When potassium copper antimonide (K5CuSb2) (P63/mmc) is calculated with r2SCAN+rVV10, the computed Kane energy of the transition across the least direct gap is 0.00 eV.

When K2NaSe2Br (P63/mmc) is calculated with HSE06, the computed band gap is 2.2 eV.

We ran PBEsol on Sc2GaN3 (P-3m1) and found that its lowest optical phonon at the zone centre (negative if imaginary) is 115.8 cm⁻¹, its mean lattice thermal conductivity at 300 K is 10.58 W/(m K), its lattice thermal conductivity across the c axis at 300 K is 11.97 W/(m K), its lattice thermal conductivity along the c axis at 300 K is 7.820 W/(m K) and its mean lattice thermal conductivity at 300 K with a single isotope of each element is 10.63 W/(m K).

When LiGe2N3 (Cmc21) is calculated with r2SCAN+rVV10 with independent particles and HSE06's gap, at long wavelengths, the long-wave birefringence by independent particles is 0.028 and the long-wave refractive index by independent particles is 2.13.

When ordered Cd0.5Hg0.5Te (P3m1) is calculated with PBEsol (remark: doubtful), the mean linear thermal expansion coefficient at 300 K is 4.838 10⁻⁶/K.

We ran HSE06 on Fr2GeF6 (Fm-3m) and found that its static dielectric constant is 6.

We ran r2SCAN+rVV10 on the Cs-Au compound Cs2Au (I4/mmm) and found that its volume is 56 Å³ per atom.

We ran r2SCAN on alpha-titanium (remark: without LO-TO splitting) and found that its highest zone-center phonon is 172 cm⁻¹.

We ran r2SCAN+U on vanadium molybdenum oxide (V3Mo2O13) (C2/m) and found that its density is 4.09 g/cm³ and its energy above competing phases is 121 meV/atom.

When cobalt chromium oxide (Co2Cr3O8) (R-3m) is calculated with r2SCAN, the formation energy is -1.9 eV per atom.

When iron nitride (Fe3N2) (Pnma) is calculated with r2SCAN (remark: the magnetic order is undecided), the magnetic moment is 1.7 μB per atom.

When h-BN (P63/mmc) is calculated with HSE06@PBE, the computed band gap is 4.8 eV. Experimentally, it has a band gap of 6.1 eV (h-BN).

We ran r2SCAN on cobalt nickel hydride (Co3Ni4H3) (R3) and found that its formation energy is 0.1 eV per atom.

We ran r2SCAN on rubidium gold chloride (RbAuCl2) (Pa-3) and found that its bulk modulus is 10 GPa.

We ran LDA on ordered PbZr0.5Ti0.5O3 (R3m) (-1.6% biaxial strain in the (0001) plane) and found that its electron effective mass is 1.06 electron masses.

We ran HSE06 on HgSbO3 (P-31m) and found that its computed band gap is 2.0 eV.